ZrSnSe3 [No. 62] was studied in r²SCAN+rVV10, where its energy above the convex hull equals 0.0 meV/atom, its cohesive energy Ec equals 4.65 eV/atom, its theoretical density equals 5.47 g/cm³ and its energy of formation including the spin-orbit interaction equals -1.131 eV/atom.
Within DFT-r2SCAN, hafnium germanate [No. 88] is found to have a net magnetization of 0.00 Bohr magnetons per atom.
Within DFT-r2SCAN, Ni2Pt7 [No. 162] is found to have a max. atomic-sphere spin moment ms of 1.25 μ_B.
Tl3Tb2HoS6 [No. 12] was studied in r²SCAN+rVV10, where its occupied S 3p band center relative to the valence band maximum equals -2.62 eV.